Simulation summary

Compound & Symmetry & System & Theory & Remark & Photon energy at which absorption reaches 1 per μm [eV] \\
\hline
Cs5GeO3(NH)(NH2) & C2/m, monoclinic & gap: HSE06, wavelength: 589, thickness: 500 & r2SCAN with independent particles and HSE06's gap, where absorption reaches 1 per μm & 0.83 eV above the gap & 3.85 \\
CuBe4N3 & R-3m & gap: HSE06, wavelength: 589, thickness: 500 & r2SCAN+rVV10 with independent particles and HSE06's gap, where absorption reaches 1 per μm & by direct transitions alone, 0.24 eV above the indirect gap & 2.24 \\
ZnAl3As3S & Pmn21, orthorhombic & gap: own, wavelength: 589, thickness: 500 & r2SCAN with independent particles and HSEsol's gap, where absorption reaches 1 per μm & 0.36 eV above the gap & 2.69 \\
CuAu-I-type Ga2SbAs & - & gap: HSE06, wavelength: 589, thickness: 500 & r2SCAN with independent particles and HSE06's gap, where absorption reaches 1 per μm & - & 0.83 \\